Computed values

crystal	symmetry	theory	result
Ac3V2N6	I4/mmm	DFT-r2SCAN	states at the Fermi level per eV per atom of its element (Ac 6d) 0.16; states at the Fermi level per eV per atom of its element (Ac 5f) 0.051; states at the Fermi level per eV per atom of its element (V 3d) 0.71; states at the Fermi level per eV per atom of its element (N 2p) 0.066
V3FeAs4	Pm, #6	DFT-r2SCAN	states at the Fermi level per eV per atom of its element (V 3d) 0.53; states at the Fermi level per eV per atom of its element (Fe 3d) 0.52; states at the Fermi level per eV per atom of its element (As 4s) 0.009; states at the Fermi level per eV per atom of its element (As 4p) 0.11
B2 lead telluride	-	r2SCAN+rVV10	states at the Fermi level per eV per atom of its element (Pb 6s) 0.036; states at the Fermi level per eV per atom of its element (Pb 6p) 0.25; states at the Fermi level per eV per atom of its element (Te 5s) 0.003; states at the Fermi level per eV per atom of its element (Te 5p) 0.86
Ni4In	I4/m, #87	DFT-r2SCAN	states at the Fermi level per eV per atom of its element (Ni 3d) 1.11; states at the Fermi level per eV per atom of its element (In 5s) 0.056; states at the Fermi level per eV per atom of its element (In 5p) 0.23
CaMg2AgAu4	R-3m, #166	DFT-r2SCAN	states at the Fermi level per eV per atom of its element (Ca 3d) 0.37; states at the Fermi level per eV per atom of its element (Ag 4d) 0.039; states at the Fermi level per eV per atom of its element (Au 5d) 0.045
YMgCu	Cmcm, #63	DFT-r2SCAN	states at the Fermi level per eV per atom of its element (Y 4d) 1.15; states at the Fermi level per eV per atom of its element (Cu 3d) 0.090
KHPo	Pm, #6	r2SCAN+rVV10	states at the Fermi level per eV per atom of its element (H 1s) 0.001; states at the Fermi level per eV per atom of its element (Po 6p) 1.07
Sc2RhIr	Fm-3m	DFT-r2SCAN	states at the Fermi level per eV per atom of its element (Sc 3d) 0.14; states at the Fermi level per eV per atom of its element (Rh 4d) 0.40; states at the Fermi level per eV per atom of its element (Ir 5d) 0.17